1. BaTiBO4F (P1): a learned potential, harmonic, on a structure that the potential relaxed and DFT didn't ratio of the lowest phonon gap's upper edge to its lower (1 if there is no gap) by a learned potential 1.05, zero-point energy by a learned potential 82.5 meV per atom, vibrational entropy at 298 K by a learned potential 152.8 J/(mol K)
2. tetragonal barium silicide (Ba₃Si₄) (P4₂/mnm): r2SCAN vibrational entropy (50 K) 39.9 J/(mol K), vibrational entropy (100 K) 102.2 J/(mol K), vibrational entropy (200 K) 194.6 J/(mol K), vibrational entropy (298 K) 257.6 J/(mol K), vibrational entropy (600 K) 374.5 J/(mol K), vibrational entropy (1000 K) 462.7 J/(mol K)
3. hexagonal LaNiAsO₆ (P-6c2): r2SCAN, quasi-harmonic to first order, at constant pressure, with the electrons' part, if any heat capacity at constant pressure at 300 K by r2SCAN 161.1 J/(mol K)
4. hexagonal Zr-In-Pb compound Zr₅InPb₃ (P6₃/mcm): r2SCAN isochoric heat capacity (50 K) 90.9 J/(mol K), isochoric heat capacity (100 K) 167.4 J/(mol K), isochoric heat capacity (200 K) 207.9 J/(mol K), isochoric heat capacity (298 K) 216.9 J/(mol K), isochoric heat capacity (600 K) 222.3 J/(mol K), isochoric heat capacity (1000 K) 224.1 J/(mol K)